We ran vdW-DF2 on PdCuZn2 in Pmmn and found that its volume of the unit cell (Z = 2) is 122.8 Å³.

When Th2IrCd in No. 63 is calculated with DFT-r2SCAN, the cell volume (Z = 4) is 428.8 Å³ and the volume per atom is 26.80 Å³.

When Sr4SiIBr3 in P-43m is calculated with DFT (LDA), the cell volume V is 359.1 Å³ and the number of atoms in the cell is 9.

When LiGa2IBr6 in No. 5 is calculated with r²SCAN+rVV10, the unit-cell volume is 717.6 Å³ and the number of atoms in the cell is 20.

We ran PET-OMAD-S (machine-learned potential) on Ti2Mo2CN in No. 119 and found that its cell volume V is 147.8 Å³ and its number of formula units Z is 2.

We ran MACE-MPA-0 (machine-learned potential) on La4S5O in No. 8 and found that its unit cell volume is 515.5 Å³ and its number of formula units Z is 2.

We ran DFT-r2SCAN on Sr2Rh3Ge2 in No. 51 and found that its unit cell volume (14 atoms) is 304.2 Å³.

We ran DFT-r2SCAN on HfSnO4 in No. 65 and found that its unit cell volume is 147.6 Å³ and its number of atoms in the cell is 12.

When LaCu3 in No. 63 is calculated with r²SCAN+rVV10, the volume of the unit cell is 1103 Å³, the number of formula units Z is 16 and the volume per atom is 17.24 Å³.

When Sn4PSe3 in No. 13 is calculated with r²SCAN+rVV10, the cell volume is 402.6 Å³ and the number of formula units Z is 2.

When ordered NaBeAs0.5P0.5 in No. 74 is calculated with DFT-PBEsol, the volume of the unit cell is 391.6 Å³ and the number of atoms in the cell is 24.

We ran DFT-r2SCAN on V2Ga5 in P4/mbm and found that its unit cell volume (14 atoms) is 216.3 Å³ and its volume per atom is 15.45 Å³.

When AgCu2I3 in No. 119 is calculated with GFN1-xTB (tight binding), the unit cell volume (12 atoms) is 379.7 Å³.

We ran DFT-PBEsol on SiSe2 in No. 154 and found that its unit cell volume (Z = 3) is 222.0 Å³ and its volume per atom is 24.66 Å³.

When E-phase TiNiSi is calculated with DFT-PBE, the unit cell volume is 158.6 Å³, the number of atoms in the cell is 12 and the volume per atom is 13.22 Å³.

When perovskite KZnF3 in Pm-3m is calculated with optB88-vdW, the volume of the unit cell (5 atoms) is 68.00 Å³.

When Nb2Ti2GeSi in P4mm is calculated with DFT-HSE06, the cell volume is 95.14 Å³, the number of formula units Z is 1 and the volume per atom is 15.86 Å³.

When CaPb3Ga4O10 in No. 1 is calculated with DFT-r2SCAN, the unit cell volume (18 atoms) is 239.2 Å³.

When Sr2OI2 in No. 72 is calculated with SevenNet-l3i5+D3(BJ) (machine-learned potential), the unit cell volume is 624.4 Å³ and the number of formula units Z is 4.

When Sr6CBi2 in No. 225 is calculated with DFT-r2SCAN, the volume of the conventional unit cell is 1269 Å³ and the number of formula units Z is 4.

When Ru2CuAl3 in No. 129 is calculated with r²SCAN+SOC, the cell volume V is 157.5 Å³ and the number of atoms in the cell is 12.

When Y2MnB2C2 in No. 72 is calculated with DFT-PBE, the volume of the unit cell (28 atoms) is 405.2 Å³ and the volume per atom is 14.47 Å³.

When NbV2Mo in C2 is calculated with SOGGA, the volume of the unit cell is 116.8 Å³ and the number of formula units Z is 2.

When In6AlP7 in No. 119 is calculated with DFT-r2SCAN, the unit cell volume (Z = 2) is 698.1 Å³ and the volume per atom is 24.93 Å³.